r²SCAN predicts that Bi₂₄O₃₃(AsO₄)₂ (space group P222) has an electron effective mass along the c axis of 0.38 m_0, an electron effective mass along [100] of 1.3 m_0 and an electron effective mass along the b axis of 4.0 m_0.